{"formula": "TiSiN2O", "sg": "Cc", "xc": "DFT-PBEsol", "conventional cell volume (Z = 4) [Å³]": 281.8}
{"formula": "WO3", "sg": "P212121", "xc": "r²SCAN+D4", "conventional cell volume [Å³]": 208.2, "number of atoms in the cell": 16}
{"formula": "In2B3N4As", "sg": "No. 44", "xc": "rev-vdW-DF2", "conventional cell volume (Z = 2) [Å³]": 232.3}
{"formula": "NbCuSiSb", "sg": "Cmcm", "xc": "r²SCAN+rVV10", "conventional cell volume [Å³]": 1057, "number of formula units Z": 16, "volume per atom [Å³]": 16.51}
{"formula": "RhNbTaTi", "sg": "No. 216", "xc": "DFT-PBEsol", "conventional cell volume [Å³]": 252.0, "number of atoms in the cell": 16, "volume per atom [Å³]": 15.75}
{"formula": "Zn4Au3NiSr2", "sg": "No. 38", "xc": "DFT-PBEsol", "conventional cell volume (Z = 2) [Å³]": 397.1}
{"formula": "AuHf", "sg": "No. 129", "xc": "r²SCAN0", "conventional cell volume [Å³]": 76.88, "number of atoms in the cell": 4}
{"formula": "Cd2Zr3O8", "sg": "C2/m", "xc": "PBE0", "conventional cell volume (26 atoms) [Å³]": 368.4}
{"formula": "Sn4Ag2In", "sg": "No. 12", "xc": "DFT-PBEsol", "conventional cell volume [Å³]": 342.0, "number of atoms in the cell": 14}
{"formula": "Ir4La3P4", "sg": "No. 71", "xc": "DFT-r2SCAN", "conventional cell volume (22 atoms) [Å³]": 411.8}
{"formula": "La4PbSrO8", "sg": "No. 38", "xc": "MACE-MPA-0 (machine-learned potential)", "conventional cell volume [Å³]": 501.1, "number of formula units Z": 2}
{"formula": "ZrTeO4", "sg": "No. 65", "xc": "PET-MAD-S 1.6+D3(BJ) (machine-learned potential)", "conventional cell volume (Z = 2) [Å³]": 161.0, "volume per atom [Å³]": 13.42}
{"formula": "full-Heusler BiAuSr2", "xc": "PET-MAD-S 1.6+D3(BJ) (machine-learned potential)", "conventional cell volume [Å³]": 494.4, "number of formula units Z": 4, "volume per atom [Å³]": 30.90}
{"formula": "Sillén-type BaBiO2Br", "sg": "Cmcm", "xc": "DFT-r2SCAN", "conventional cell volume [Å³]": 467.4, "number of atoms in the cell": 20}
{"formula": "AgInSn", "sg": "P2/m", "xc": "DFT-r2SCAN", "conventional cell volume [Å³]": 139.0, "number of formula units Z": 2}
{"formula": "BaAs2P", "sg": "No. 12", "xc": "PET-OMAD-S (machine-learned potential)", "conventional cell volume [Å³]": 417.0, "number of atoms in the cell": 16}
{"formula": "3C-SiC", "sg": "No. 216", "xc": "DFT-r2SCAN", "conventional cell volume [Å³]": 82.61, "number of atoms in the cell": 8}
{"formula": "RhZn3Se4", "sg": "No. 215", "xc": "DFT-r2SCAN", "conventional cell volume (Z = 1) [Å³]": 183.8}
{"formula": "Ba4H4At3Cl", "sg": "I4mm", "xc": "DFT-PBEsol", "conventional cell volume [Å³]": 673.3, "number of atoms in the cell": 24, "volume per atom [Å³]": 28.05}
{"formula": "ZnAg2Ba2O2Te2", "sg": "No. 139", "xc": "LDA+U", "conventional cell volume [Å³]": 366.3, "number of formula units Z": 2}
{"formula": "Pd3Co5", "sg": "No. 65", "xc": "DFT-r2SCAN", "conventional cell volume (16 atoms) [Å³]": 206.9}
{"formula": "Ga2Ti6O", "sg": "No. 225", "xc": "DFT-r2SCAN", "conventional cell volume [Å³]": 531.9, "number of atoms in the cell": 36}
{"formula": "AlGaGeO5", "sg": "No. 9", "xc": "DFT-r2SCAN", "conventional cell volume (Z = 4) [Å³]": 299.5}
{"formula": "AlRh2Ti", "sg": "No. 225", "xc": "DFT-r2SCAN", "conventional cell volume (16 atoms) [Å³]": 224.4, "volume per atom [Å³]": 14.03}
{"formula": "SnTi3Cu4Na8O16", "sg": "No. 2", "xc": "r²SCAN+U", "conventional cell volume (32 atoms) [Å³]": 345.9}
{"formula": "BaHTeI", "sg": "No. 186", "xc": "DFT (LDA)", "remark": "doubtful: it relaxed to a cell whose proportions differ from the given one's by over 8%", "conventional cell volume [Å³]": 261.2, "number of atoms in the cell": 8, "volume per atom [Å³]": 32.65}
{"formula": "Ni5As4", "sg": "No. 12", "xc": "DFT-r2SCAN", "conventional cell volume (18 atoms) [Å³]": 259.6, "volume per atom [Å³]": 14.42}
{"formula": "Cd2Au3", "sg": "No. 164", "xc": "SevenNet-0 (machine-learned potential)", "conventional cell volume (Z = 1) [Å³]": 107.3}
{"formula": "BiYO3", "sg": "No. 161", "xc": "DFT-r2SCAN", "conventional cell volume (hexagonal axes, Z = 6) [Å³]": 477.0}
{"formula": "HgGa2Se2S2", "sg": "C2", "xc": "HSE06+D3", "conventional cell volume [Å³]": 325.4, "number of formula units Z": 2, "volume per atom [Å³]": 23.24}
{"formula": "Zr2N2O", "sg": "No. 12", "xc": "DFT-PBEsol", "conventional cell volume [Å³]": 273.8, "number of atoms in the cell": 20}
{"formula": "Co12Fe2Mn5", "sg": "No. 146", "xc": "DFT-r2SCAN", "conventional cell volume (hexagonal axes, Z = 6) [Å³]": 1321}